Crystal, Space group, Method, "Volume of the unit cell (hexagonal axes, Z = 3) [Å³]"
FeLa₂LiO₆, No. 148, r2SCAN, 336.3